Computed values

Q: What does r2SCAN + SOC give for hole-type charge carriers in silver gold sulfide (AgAuS) (P2$_{1}$/m, monoclinic) (remark: The undoped crystal's own electrons and holes change the coefficient by 10 μV/K or more up to 10¹⁸ per cm³ at 600 K and up to 10¹⁹ at 900 K, and the second set's often at heavier doping and lower temperature too. Those values, of which some even have their sign reversed, hang on the gap, and on giving electrons and holes the same relaxation time. r2SCAN usually makes a gap too narrow. HSE06 gives these bands a gap of 0.75 eV)?
A: The peak relaxation-time-normalized power factor at 300 K is 6.7 ×10¹⁰ W/(m K² s), the peak relaxation-time-normalized power factor at 600 K is 19 ×10¹⁰ W/(m K² s) and the peak relaxation-time-normalized power factor at 900 K is 36 ×10¹⁰ W/(m K² s).

Q: What does r2SCAN + SOC give for CB electrons in aluminum hafnium oxide (Al$_{2}$HfO$_{5}$) (Cmcm, orthorhombic)?
A: The peak relaxation-time-normalized power factor at 300 K is 15 ×10¹⁰ W/(m K² s), the peak relaxation-time-normalized power factor at 600 K is 29 ×10¹⁰ W/(m K² s) and the peak relaxation-time-normalized power factor at 900 K is 40 ×10¹⁰ W/(m K² s).